* Co<sub>8</sub>Ru<sub>4</sub>W<sub>2</sub>NbTa [No. 107]: OFR2 calculated E<sub>gap</sub> 0.00 eV
* C3H5N5O [P21/c]: r²SCAN+rVV10 calculated E<sub>g</sub> (direct) 3.94 eV